DFT results

Crystal, Symmetry, Functional, Remark, Result
CaHfO₃, R3̄, GW (G0W0@r²SCAN), -, computed direct gap E_g^dir 7.42 eV; quasiparticle weight at the valence band maximum 0.78; quasiparticle residue at the bottom of the conduction band 0.85; computed band gap with SOC 7.33 eV; computed lowest direct bandgap including spin-orbit interaction 7.41 eV
Rb₂PbP₂O₇, C2/c, HSE06, -, computed direct gap E_g^dir 5.88 eV; computed band gap with SOC 5.17 eV; computed lowest direct bandgap including spin-orbit interaction 5.33 eV
Na₂CaNpSe₄, P2/m, r²SCAN+rVV10, -, computed direct gap E_g^dir 1.29 eV; computed band gap with SOC 0.91 eV
CsHoCoSe₃, Cmcm, HSE06, 4f levels left out, computed direct gap E_g^dir 2.32 eV
CaGe(BO₃)₂, R3̄, HSE06, -, computed direct gap E_g^dir 6.98 eV; computed band gap with SOC 6.73 eV; theoretical density 3.81 g/cc; energy above the convex hull of competing phases 16 meV per atom
MgFe₃(P₂O₇)₂, P2₁/c, HSE06, -, computed direct gap E_g^dir 3.95 eV
Tl₃La₂NdSe₆, C2/m, HSE06, 4f levels left out, computed direct gap E_g^dir 2.49 eV; computed band gap with SOC 1.90 eV; computed lowest direct bandgap including spin-orbit interaction 2.40 eV
NaBa₄Ga₂B₈O₁₈Br₃, P4₂nm, HSE06, -, computed direct gap E_g^dir 4.83 eV; computed band gap with SOC 4.81 eV